| Formula | Space group | Theory | Remark | Net magnetic moment [μB per formula unit] |
|---|---|---|---|---|
| SrCaFeAlO₅ | No. 19 | r²SCAN | - | 0.00 |
| Ca3Fe2Si3O12 | Ia-3d | r2SCAN0 | in its own antiferromagnetic order | 0.00 |
| LiMn(CO₃)₂ | No. 13 | r2SCAN+U | - | 0.00 |
| Fe₂Pt | No. 139 | r²SCAN | - | 6.43 |
| Fe₈RhS₈ | No. 69 | r²SCAN | - | 0.00 |
| Ba₅In₄Te₄S₇ | No. 44 | HSEsol | - | 0.00 |
| Co₈AlB₁₅O₃₂ | No. 1 | r2SCAN+U | - | 0.00 |
| CrWN₂ | No. 187 | GGA-PBEsol | another spin order may be lower | 0.71 |
| FePt₃B₂ | No. 42 | HISS | another spin order may be lower | 3.63 |
| ThRh₃Au₂ | No. 164 | r²SCAN | - | 0.00 |
| CoAl | No. 166 | r2SCAN+rVV10 | another spin order may be lower | 1.69 |
| Ni3InSbS2 | R-3m | r²SCAN | - | 0.00 |